Formula  Space group  Case  Theory  Remark  Substitution energy [eV]
kesterite Cu2GeS4Zn  I-4  ruthenium substituting for zinc, 1 in 4  DFT-LDA  doubtful: it includes the strain energy of another functional's geometry  2.72